Computed values

Ta4Pd3Pt [Fmm2]
functional: r2SCAN meta-GGA
density of states within about 0.2 eV of the Fermi energy: 0.910 states/eV per atom

CdCrF6 [R-3], on the lattice of ZnCrF6
functional: DFT (PBEsol)
remark: without LO-TO splitting
maximum zone-center phonon frequency (no LO-TO splitting): 625 cm⁻¹